Simulation summary

HSE06 hybrid DFT run on Li2SmGdF8 in I-4 (remark: 4f levels left out) finished: theoretical least direct gap = 10.03 eV
HSE06 hybrid DFT run on Sr3CaO4 in Cmmm finished: theoretical least direct gap = 4.84 eV, theoretical band gap with spin-orbit coupling = 4.79 eV
HSE06+D3 run on magnesium polonide in F-43m finished: theoretical least direct gap = 2.03 eV, theoretical band gap with spin-orbit coupling = 1.22 eV, density = 5.56 g/cm³, energy above competing phases = 81 meV/atom; vs observed: MgPo (NiAs type, P63/mmc): density = 6.7 g/cm³ (calculated from lattice parameters)
r2SCAN meta-GGA run on LiPdRhO4 in Imma finished: theoretical least direct gap = 0.47 eV